Calculated properties

Compound; Symmetry; Theory; Remark; Result
CsOsTeO₆; Imma; r²SCAN; -; "unit-cell volume (36 atoms) 531.7 Å³; volume per atom 14.77 Å³"
ScInSe₃; P2₁/m; LDA; -; "unit-cell volume (Z = 2) 237.0 Å³; volume per atom 23.70 Å³"
LiCa2SiN3; C2/m; r²SCAN; -; unit-cell volume (Z = 4) 349.7 Å³
TiZn₅; P2/m; r2SCAN+D3(BJ)-ATM; -; "unit-cell volume 85.47 Å³; number of atoms in the cell 6"
CsNa₂InCl₆; R3; HISS; -; unit-cell volume (hexagonal axes, 30 atoms) 873.6 Å³
Sr₂InVS₆; Pmm2; GGA-PBEsol; -; "unit-cell volume (Z = 1) 238.7 Å³; volume per atom 23.87 Å³"
TaNb₃RuN₅; P3m1; TM; -; "unit-cell volume 107.5 Å³; number of atoms in the cell 10"
BaCo₆As₂; P4/mmm; BEEF-vdW; doubtful; "unit-cell volume 143.9 Å³; number of atoms in the cell 9"
Er₂Mg₂Rh; I4/mmm; r²SCAN; -; "unit-cell volume 231.3 Å³; number of atoms in the cell 10; volume per atom 23.13 Å³"
ZrMoN₂; P4/mmm; PET-OMat-S (machine-learned potential); -; "unit-cell volume (4 atoms) 44.46 Å³; volume per atom 11.12 Å³"
InGa₄AlP₆; Cm; PET-OMat-S (machine-learned potential); -; "unit-cell volume 522.0 Å³; number of atoms in the cell 24; volume per atom 21.75 Å³"
TiTa(PO₄)₃; R3̄; r²SCAN; -; unit-cell volume (hexagonal axes, Z = 6) 1417 Å³
In6AlGaN8; Cm; GFN1-xTB (tight binding); -; "unit-cell volume 513.6 Å³; number of formula units Z 2"
NaCeTi₂O₆; R32; r2SCAN+U; -; "unit-cell volume (hexagonal axes) 342.6 Å³; number of atoms in the cell 30"
Al3NP2; P3m1; MACE-MPA-0+D3(BJ) (machine-learned potential); -; "unit-cell volume 100.0 Å³; number of atoms in the cell 6; volume per atom 16.67 Å³"
WPt₅; R32; GGA-PBEsol; -; "unit-cell volume (hexagonal axes) 270.4 Å³; number of formula units Z 3"
Te17Se12; P1; r2SCAN+rVV10; -; "unit-cell volume 892.6 Å³; number of atoms in the cell 29"
BePb₄SSe₄; R3m; GGA-PBEsol; -; "unit-cell volume (hexagonal axes) 921.4 Å³; number of atoms in the cell 30; volume per atom 30.71 Å³"
L12 Fe₃Ge; -; HSE; doubtful; "unit-cell volume 51.04 Å³; number of formula units Z 1"
L11 AuCu; -; PET-OMAD-S (machine-learned potential); -; "unit-cell volume (hexagonal axes) 86.94 Å³; number of atoms in the cell 6"
Co6PtNi5; Immm; EAM (force field); -; "unit-cell volume 269.1 Å³; number of formula units Z 2"
TiPdSi; P6₃mc; LAK; -; "unit-cell volume (Z = 2) 93.84 Å³; volume per atom 15.64 Å³"
Na2In2GeS6; Fdd2; r2SCAN+rVV10; -; "unit-cell volume 2226 Å³; number of formula units Z 8"
cubic Laves phase TiCo₂; -; PET-OMat-S (machine-learned potential); -; unit-cell volume (Z = 8) 293.6 Å³
Ti2PdTe3Se3; R3; r2SCAN+rVV10; -; "unit-cell volume (hexagonal axes) 671.1 Å³; number of atoms in the cell 27"
CsPbGeO3F; P-6m2; HSE; -; "unit-cell volume 150.8 Å³; number of atoms in the cell 7"
U₂SnN₂; I4/mmm; r²SCAN; -; "unit-cell volume 193.3 Å³; number of formula units Z 2"
In₂Sb₂Te₃SSe₂; Pm; r2SCAN+D3(BJ); -; "unit-cell volume 323.1 Å³; number of atoms in the cell 10"
Na₂Pd₂O₃; P1̄; r²SCAN; -; "unit-cell volume 176.8 Å³; number of formula units Z 2; volume per atom 12.63 Å³"
TaPbCSn; P3m1; rev-vdW-DF2; -; "unit-cell volume 161.9 Å³; number of atoms in the cell 8"
AgGaTe2; Pna21; HSE; -; unit-cell volume (16 atoms) 494.7 Å³
Mg₄Ag₂Au₄InHg; P2/m; PET-OMat-S (machine-learned potential); -; "unit-cell volume 226.8 Å³; number of formula units Z 1"